[r2SCAN meta-GGA] AuCe2P2O (P-1), at 300 K: cubic anharmonic force as a percentage of the harmonic force at classical thermal displacements = 20, % of heat-carrying phonon scattering from 4ph processes = 6, percent of lattice heat conduction due to interband phonon tunneling = 4
[r2SCAN+U] Fe2GdBaO5 (Pmma), at 300 K: cubic anharmonic force as a percentage of the harmonic force at classical thermal displacements = 17, % of heat-carrying phonon scattering from 4ph processes = 8, percent of lattice heat conduction due to interband phonon tunneling = 16
[r2SCAN meta-GGA] BaPtRuO6 (P312), at 600 K: cubic anharmonic force as a percentage of the harmonic force at classical thermal displacements = 23, % of heat-carrying phonon scattering from 4ph processes = 14, percent of lattice heat conduction due to interband phonon tunneling = 12
[r2SCAN meta-GGA] Ga2Zn3Se6 (R3), at 600 K: cubic anharmonic force as a percentage of the harmonic force at classical thermal displacements = 28, % of heat-carrying phonon scattering from 4ph processes = 14, percent of lattice heat conduction due to interband phonon tunneling = 6
[r2SCAN+rVV10] GeSe2 (Fdd2), at 300 K: cubic anharmonic force as a percentage of the harmonic force at classical thermal displacements = 18, % of heat-carrying phonon scattering from 4ph processes = 26, percent of lattice heat conduction due to interband phonon tunneling = 30
[r2SCAN+U] SrCoP2O7 (P21/c), at 600 K: cubic anharmonic force as a percentage of the harmonic force at classical thermal displacements = 20, % of heat-carrying phonon scattering from 4ph processes = 16, percent of lattice heat conduction due to interband phonon tunneling = 37
[r2SCAN+U] FeEuTeO6 (P-31c), at 600 K: cubic anharmonic force as a percentage of the harmonic force at classical thermal displacements = 21, % of heat-carrying phonon scattering from 4ph processes = 7, percent of lattice heat conduction due to interband phonon tunneling = 15
[r2SCAN meta-GGA] Sc2YN3 (Immm), at 600 K: cubic anharmonic force as a percentage of the harmonic force at classical thermal displacements = 15, % of heat-carrying phonon scattering from 4ph processes = 17, percent of lattice heat conduction due to interband phonon tunneling = 12
[r2SCAN meta-GGA] Mn2Ba2As2O (C2/m), at 300 K: cubic anharmonic force as a percentage of the harmonic force at classical thermal displacements = 20, % of heat-carrying phonon scattering from 4ph processes = 13, percent of lattice heat conduction due to interband phonon tunneling = 3
[r2SCAN+rVV10] TmRbS2 (R-3m), at 300 K: cubic anharmonic force as a percentage of the harmonic force at classical thermal displacements = 20, % of heat-carrying phonon scattering from 4ph processes = 12, percent of lattice heat conduction due to interband phonon tunneling = 1
[r2SCAN meta-GGA] RuAlBiO6 (P42nm), at 600 K: cubic anharmonic force as a percentage of the harmonic force at classical thermal displacements = 18, % of heat-carrying phonon scattering from 4ph processes = 6, percent of lattice heat conduction due to interband phonon tunneling = 9
[r2SCAN meta-GGA] Mg3BN3 (magnesium boron nitride) (P63/m), at 300 K: cubic anharmonic force as a percentage of the harmonic force at classical thermal displacements = 13, % of heat-carrying phonon scattering from 4ph processes = 4, percent of lattice heat conduction due to interband phonon tunneling = 3